C8H10CoN4O6S2 [P-1] by r2SCAN+rVV10 → Cv (T = 50 K) 62 J/(mol K), Cv (T = 100 K) 143 J/(mol K), Cv (T = 200 K) 254 J/(mol K), Cv (T = 298 K) 341 J/(mol K), Cv (T = 600 K) 521 J/(mol K), Cv (T = 1000 K) 629 J/(mol K)
BaSrGeO$_{4}$ [P2$_{1}$2$_{1}$2$_{1}$] by DFT (r2SCAN) → Cv (T = 50 K) 38.5 J/(mol K), Cv (T = 100 K) 81.2 J/(mol K), Cv (T = 200 K) 121.8 J/(mol K), Cv (T = 298 K) 142.1 J/(mol K), Cv (T = 600 K) 163.8 J/(mol K), Cv (T = 1000 K) 170.1 J/(mol K)
BaYAgO3 [P21/m] by DFT (r2SCAN) → Cv (T = 50 K) 39.0 J/(mol K), Cv (T = 100 K) 72.0 J/(mol K), Cv (T = 200 K) 112.2 J/(mol K), Cv (T = 298 K) 129.0 J/(mol K), Cv (T = 600 K) 144.0 J/(mol K), Cv (T = 1000 K) 147.6 J/(mol K)
topaz (Al$_{2}$SiO$_{4}$F$_{2}$) by DFT (r2SCAN) → Cv (T = 50 K) 5.4 J/(mol K), Cv (T = 100 K) 33.3 J/(mol K), Cv (T = 200 K) 99.0 J/(mol K), Cv (T = 298 K) 142.2 J/(mol K), Cv (T = 600 K) 196.2 J/(mol K), Cv (T = 1000 K) 213.3 J/(mol K); vs experiment: heat capacity = 153.8 J/(mol K) (topaz, 285 to 373 K, mean over range, colourless transparent)
Pt$_{3}$In$_{7}$ [Im$\bar{3}$m] by DFT (r2SCAN) → Cv (T = 50 K) 126 J/(mol K), Cv (T = 100 K) 203 J/(mol K), Cv (T = 200 K) 236 J/(mol K), Cv (T = 298 K) 243 J/(mol K), Cv (T = 600 K) 248 J/(mol K), Cv (T = 1000 K) 249 J/(mol K)
K$_{6}$MnSe$_{4}$ [P6$_{3}$mc] by r2SCAN+rVV10 → Cv (T = 50 K) 126 J/(mol K), Cv (T = 100 K) 216 J/(mol K), Cv (T = 200 K) 257 J/(mol K), Cv (T = 298 K) 266 J/(mol K), Cv (T = 600 K) 273 J/(mol K), Cv (T = 1000 K) 274 J/(mol K)
LuTiO3 [Pnma] by r2SCAN+U → Cv (T = 50 K) 16.0 J/(mol K), Cv (T = 100 K) 39.5 J/(mol K), Cv (T = 200 K) 78.5 J/(mol K), Cv (T = 298 K) 98.0 J/(mol K), Cv (T = 600 K) 117.0 J/(mol K), Cv (T = 1000 K) 122.0 J/(mol K)
Bi2MnSnO6 [R3] by r2SCAN+U → Cv (T = 50 K) 47 J/(mol K), Cv (T = 100 K) 102 J/(mol K), Cv (T = 200 K) 174 J/(mol K), Cv (T = 298 K) 207 J/(mol K), Cv (T = 600 K) 237 J/(mol K), Cv (T = 1000 K) 245 J/(mol K)
MgMn(CO3)2 [R-3] by r2SCAN+U → Cv (T = 50 K) 15 J/(mol K), Cv (T = 100 K) 61 J/(mol K), Cv (T = 200 K) 120 J/(mol K), Cv (T = 298 K) 153 J/(mol K), Cv (T = 600 K) 205 J/(mol K), Cv (T = 1000 K) 230 J/(mol K)
Ca$_{2}$Al$_{2}$Se$_{5}$ [P$\bar{3}$m1] by r2SCAN+rVV10 → Cv (T = 50 K) 63.9 J/(mol K), Cv (T = 100 K) 134.1 J/(mol K), Cv (T = 200 K) 189.9 J/(mol K), Cv (T = 298 K) 207.0 J/(mol K), Cv (T = 600 K) 219.6 J/(mol K), Cv (T = 1000 K) 223.2 J/(mol K)
AgBiOSe [P4/nmm] by DFT (r2SCAN) → Cv (T = 50 K) 43.2 J/(mol K), Cv (T = 100 K) 68.0 J/(mol K), Cv (T = 200 K) 86.8 J/(mol K), Cv (T = 298 K) 93.2 J/(mol K), Cv (T = 600 K) 98.0 J/(mol K), Cv (T = 1000 K) 99.2 J/(mol K)
SrMg3(P2O7)2 [P21/c] by DFT (r2SCAN) → Cv (T = 50 K) 40 J/(mol K), Cv (T = 100 K) 130 J/(mol K), Cv (T = 200 K) 268 J/(mol K), Cv (T = 298 K) 354 J/(mol K), Cv (T = 600 K) 471 J/(mol K), Cv (T = 1000 K) 517 J/(mol K)
B2CS [I-42d] by DFT (r2SCAN) → Cv (T = 50 K) 0.4 J/(mol K), Cv (T = 100 K) 6.0 J/(mol K), Cv (T = 200 K) 28.8 J/(mol K), Cv (T = 298 K) 49.6 J/(mol K), Cv (T = 600 K) 81.2 J/(mol K), Cv (T = 1000 K) 92.4 J/(mol K)
rock-salt GaN [Fm$\bar{3}$m] by DFT (r2SCAN) → Cv (T = 50 K) 4.2 J/(mol K), Cv (T = 100 K) 16.0 J/(mol K), Cv (T = 200 K) 31.8 J/(mol K), Cv (T = 298 K) 39.4 J/(mol K), Cv (T = 600 K) 46.8 J/(mol K), Cv (T = 1000 K) 48.8 J/(mol K); vs experiment: GaN (P63mc): heat capacity = 35.4 J/(mol K) (single crystal, 298 K, DSC)
Ta$_{5}$AuS [F$\bar{4}$3m] by DFT (r2SCAN) → Cv (T = 50 K) 59.5 J/(mol K), Cv (T = 100 K) 118.3 J/(mol K), Cv (T = 200 K) 155.4 J/(mol K), Cv (T = 298 K) 165.2 J/(mol K), Cv (T = 600 K) 172.2 J/(mol K), Cv (T = 1000 K) 173.6 J/(mol K)
α-MnTe by r2SCAN+rVV10 → Cv (T = 50 K) 23.6 J/(mol K), Cv (T = 100 K) 40.0 J/(mol K), Cv (T = 200 K) 47.0 J/(mol K), Cv (T = 298 K) 48.6 J/(mol K), Cv (T = 600 K) 49.6 J/(mol K), Cv (T = 1000 K) 49.8 J/(mol K); vs experiment: heat capacity = 18.38 cal/(mol K) (polycrystal, 304.5 K, near the magnetic heat capacity maximum, calorimetry)